Simulation summary

Crystal, Theory, Result
I41/amd TiO2(101) covered by P3221 SiO2(10-10), r²SCAN+rVV10, d_min (film–substrate) 1.62 angstrom
Pn-3m Cu2O(110) covered by F-43m CuI(110), r²SCAN+rVV10, d_min (film–substrate) 1.94 angstrom
P63/mmc Mg(10-11) on P42/mnm FeF2(101), r²SCAN+rVV10, d_min (film–substrate) 1.93 angstrom; interfacial dipole energy -0.152 eV
"F-43m GaP(110) covered by Fm-3m Au(111), coincidence cell 3", r²SCAN+rVV10, d_min (film–substrate) 2.38 angstrom; interfacial dipole energy 0.392 eV
Pn-3m SiC2N4(110) on R-3m KErTe2(10-14), r²SCAN+rVV10, d_min (film–substrate) 2.24 angstrom
R-3 NaBiO3(0001) covered by I4/mmm In(101), r²SCAN+rVV10, d_min (film–substrate) 2.11 angstrom; interfacial dipole energy 0.09 eV
P63mc GaN(10-10) covered by Pmmn CuTe(001), r²SCAN+rVV10, d_min (film–substrate) 2.95 angstrom; interfacial dipole energy -0.682 eV
Fm-3m CsF(100) covered by P41212 SiO2(100), r²SCAN+rVV10, d_min (film–substrate) 1.61 angstrom
"C2/m CuAl(11-2) on Fm-3m RbI(110), fit 3", r²SCAN+rVV10, d_min (film–substrate) 2.78 angstrom; interfacial dipole energy 1.34 eV
Pm-3m KZnF3(110) covered by Fm-3m Co2MnSi(110), r²SCAN+rVV10, d_min (film–substrate) 2.00 angstrom; interfacial dipole energy 0.396 eV
Pbca PdS2(001) covered by Fm-3m Ir(100), r²SCAN+rVV10, d_min (film–substrate) 2.21 angstrom; interfacial dipole energy 0.957 eV
"F-43m GaAs(100) covered by F-43m ZnSe(100), coincidence cell 2", r²SCAN+rVV10, closest approach of atoms across the junction 2.39 angstrom
Pm-3m RuAl(110) on Pmmn CrSBr(001), r²SCAN+rVV10, d_min (film–substrate) 2.66 angstrom; interfacial dipole energy -0.69 eV
P-421m BaSe3(001) covered by Pm-3m HfRu(100), r²SCAN+rVV10, d_min (film–substrate) 2.63 angstrom; interfacial dipole energy -0.47 eV
Pmc21 AlGaN2(100) [wurtzite (11-20)] covered by Fd-3m LaRu2(110), r²SCAN+rVV10, d_min (film–substrate) 2.08 angstrom; interfacial dipole energy -1.41 eV
P3221 SiO2(01-11) on P-4m2 AlInAs2(100) [zincblende (110)], r²SCAN+rVV10, d_min (film–substrate) 1.72 angstrom
Fm-3m PbS(100) covered by I-42d MgGeP2(001), r²SCAN+rVV10, d_min (film–substrate) 2.15 angstrom
P-1 HfZrO4(101) [baddeleyite (-101)] covered by P6222 TaGe2(10-10), r²SCAN+rVV10, d_min (film–substrate) 1.93 angstrom; interfacial dipole energy 0.459 eV
F-43m GaSb(110) covered by P4/mmm BaNb4O6(001), r²SCAN+rVV10, d_min (film–substrate) 2.94 angstrom; interfacial dipole energy -0.79 eV
"Fm-3m CaF2(111) covered by Fd-3m Si(111), coincidence cell 3", r²SCAN+rVV10, d_min (film–substrate) 1.77 angstrom
P-62m SrAs(10-10) covered by P63/mmc Mg(0001), r²SCAN+rVV10, d_min (film–substrate) 2.72 angstrom; interfacial dipole energy 1.20 eV
P4/nmm AgLaOS(001) covered by Fd-3m Ge(100), r²SCAN+rVV10, d_min (film–substrate) 2.55 angstrom; interfacial dipole energy 1.11 eV
Pmn21 Te2SO7(010) covered by P63/mmc Sr(10-10), r²SCAN+rVV10, d_min (film–substrate) 2.28 angstrom; interfacial dipole energy -3.31 eV
Imm2 Cu2GeTe3(010) on F-43m InAs(110), r²SCAN+rVV10, d_min (film–substrate) 2.35 angstrom; interfacial dipole energy -0.26 eV